Formula, Space group, System, Method, Result
SrLaMgTaN4, P21/c, temperature: 300, "Boltzmann equation in PET-OMat, on a structure that the potential relaxed and DFT didn't", "wave-like tunneling fraction of κL at 300 K from the Boltzmann transport equation with a machine learning potential 9.12 %; proportion of heat-carrying phonon scattering due to 4-phonon interactions at 300 K (Peierls-Boltzmann equation, machine-learning force field) 5.3 %; thermal-conductivity-weighted median phonon mean free path at 300 K from the BTE with a machine-learning interatomic potential 34.6 nm; MLIP lattice thermal conductivity in the a direction at 300 K from the phonon BTE 2.83 W/m-K; lattice thermal conductivity along the b axis at 300 K from the Boltzmann transport equation with a machine-learning potential 4.68 W/m-K; c-axis lattice thermal conductivity at 300 K from the Boltzmann transport equation with a machine-learned potential 4.23 W/m-K"
Cs2CaCl4, Pbam, (101) surface, r²SCAN, specific surface energy 0.19 J m⁻²